HSE06 gives Sr4RhBr3 in P2/c a calculated band gap of 0.0 eV. r²SCAN gives the interchange of one Fe atom and one Pt atom in L12 Fe3Pt in Pm-3m (charge: 0) a formation energy of a pair of neighbouring anti-site defects of 0.43 eV. r²SCAN gives Pd3PtIn4 in R-3m a Pd 4d orbital occupancy per atom of 9.4, an EF-referenced center of mass of the occupied Pd 4d partial DOS of -3.33 eV, a Pt 5d orbital occupancy per atom of 9.1, an EF-referenced center of mass of the occupied Pt 5d partial DOS of -3.53 eV, an In 5s orbital occupancy per atom of 1.0 and an EF-referenced center of mass of the occupied In 5s partial DOS of -6.92 eV. r²SCAN gives Y4Ru2Cu in R-3m an Y 4d orbital occupancy per atom of 2.0, an EF-referenced center of mass of the occupied Y 4d partial DOS of -1.83 eV, a Ru 4d orbital occupancy per atom of 7.6, an EF-referenced center of mass of the occupied Ru 4d partial DOS of -1.69 eV, a Cu 3d orbital occupancy per atom of 9.7 and an EF-referenced center of mass of the occupied Cu 3d partial DOS of -3.27 eV. r²SCAN gives Ti2RhCu2Ge2Si2 in P4/nmm a density of 6.79 g/cm³, an energy relative to competing phases of 103 meV per atom, an E_coh per atom of 4.85 eV per atom and a density of states at the Fermi level of 0.42 per eV per atom. r²SCAN predicts that La6O8Se in R-3 has a mean Bader charge on lanthanum atoms of 2.06 e, a mean Bader charge on oxygen atoms of -1.39 e and a mean Bader charge on selenium atoms of -1.28 e. r²SCAN predicts that Tb3Os4Ge13 in Pm-3n has an elastic stiffness C11 of 235 GPa, an elastic stiffness C12 of 74.9 GPa and an elastic stiffness C44 of 66.7 GPa. r2SCAN+rVV10 predicts that Hg2TeS in P-4m2 has an imaginary part of the interband dielectric function at 3 eV of 7.3 and an imaginary part of the interband dielectric function at 5 eV of 9.6. r2SCAN+rVV10 predicts that C16H32O4 in P-1 has an average Bader volume of C of 8.3 Å3, an average Bader volume of H of 6.8 Å3 and an average Bader volume of O of 13.3 Å3. PBEsol gives Fe4Co3Ni in Pmmm a length of lattice vector a of 2.878 angstrom, a lattice parameter b of 3.907 angstrom, a unit-cell edge length c of 7.809 angstrom, a density of 8.678 g/cm³ and a mean distance to the closest neighbouring atom of 2.415 angstrom. r²SCAN predicts that Ti3MnRu2Al3 in P-62m has an average interband dielectric loss factor ε″ over the 800–2500 nm band of 29. r²SCAN predicts that WRh3 in P63/mmc has a median phonon energy weighted by contribution to the resistivity at 77 K of 18 meV. vdW-DF3-opt2 predicts that KNO2 in Amm2 has a lowest q = 0 optical phonon frequency ν_opt (minus sign if imaginary) of 18.54 cm⁻¹. TM gives BePbHgSe3 in Cm (on the lattice of BeCdHgSe3) a calculated min. direct gap of 1.609 eV. r²SCAN predicts that Rb2Ga2SiGe in P-6m2 (remark: without LO-TO splitting) has a highest Γ-point phonon frequency of 359 cm⁻¹. LDA gives BeCdSn2Sb3As in Cm (remark: doubtful: it includes the strain energy of another functional's geometry) a ΔH_mix relative to BeCdSn2As4 (I-42m) and BeCdSn2Sb4 (I-42m) of 8.910 meV per atom. PBEsol predicts that La3Ir4P4 in Immm has a mean density of states in a window of roughly ±0.4 eV centred on EF of 0.407 states/eV per atom. r2SCAN+rVV10 with HSE06 band edges predicts that vanadium substituting for magnesium in Mg4Te3S in Pmn21 (site 2a at 0 0.83 0.45) has a number of unpaired spins in charge state +1 of 2, a number of unpaired spins in charge state 0 of 3 and a number of unpaired spins in charge state -1 of 4. r2SCAN+rVV10 gives P2/c InTaO4(010) on R-3c AlF3(01-12) a W_sep of 0.70 J m⁻², a shortest interfacial contact distance of 2.19 angstrom and a dipole-induced potential shift at the interface of 0.03 eV. r²SCAN gives Ti4Pd15Au in P4/mmm a bulk elastic modulus of 189 GPa. HSE06 gives the complex formed by boron substituting for beryllium and fluorine substituting for oxygen in α-beryllia (remark: B_Be–F_O can rearrange into a lower defect) a (−/2−) charge transition level above the VBM of 7.71 eV and a (−/2−) charge transition level below the CBM of 1.87 eV. r²SCAN gives the BaP8(001) surface in P-1 (P-terminated, with P and BaP beneath, from the bulk band edges) an E_vac − E_VBM of 4.7 eV. HSE06 gives a neutral silicon vacancy in TaTi5C4Si2 in P-3m1 (48-atom cell) a mean density of states in a window of roughly ±0.4 eV centred on EF of 0.294 states/eV per atom. a hydrogen-like model (on r2SCAN's band mass) gives boron substituting for silicon in CdZnSi2As4 in I-4 (remark: a hydrogen-like estimate) a deepest defect level measured from the nearest band edge of 0.03 eV and an acceptor transition level relative to the valence band maximum of 0.03 eV. r²SCAN gives WMo in Fd-3m (at 600 K) a median mean free path of heat-carrying phonons of 37 nm, a median speed of heat-carrying phonons of 2.8 km/s and a median lifetime of heat-carrying phonons of 16 ps. r²SCAN gives MgHg4Se5 in R3m (on the lattice of MgCd4Se5) a mean distance to the closest neighbouring atom of 2.630 angstrom and a mean bond length between the Hg site and its 4 nearest neighbours of 2.656 angstrom. r2SCAN with HSE06 band edges predicts that the fluorine self-interstitial in CaIn2F8 in C2/m (in the growth that favours it most) has a charge-state +1 formation energy (EF at the VB maximum) of 0.36 eV, a charge-state 0 formation energy (EF at the VB maximum) of 1.62 eV and a charge-state -1 formation energy (EF at the VB maximum) of 4.39 eV. r²SCAN predicts that Mo2C in R-3m has an elastic stiffness C11 of 473 GPa, an elastic stiffness C12 of 168 GPa, an elastic stiffness C13 of 199 GPa, an elastic stiffness C33 of 516 GPa, an elastic stiffness C44 of 78.3 GPa and an elastic stiffness C14 of -10.0 GPa. PBEsol+DMFT gives the TlFeBr3(001) surface in Pnma (15.1 Å film) a largest paramagnetic-state d-shell local moment at long times of 3.883 Bohr magnetons and a largest instantaneous d-electron local moment of 3.899 Bohr magnetons. r²SCAN gives the TiPt2Cd(001) surface in Pmma a work function Φ of 4.4 eV. r2SCAN+rVV10 predicts that I4/mmm In(101) on I4/mmm Dy2O2Te(101) (remark: this method failed a lab check: work of separation) has a W_sep of 0.75 J m⁻². PBEsol predicts that Li4IClBr2 in I-4 has an average volume per atom of 25 Å^3/atom.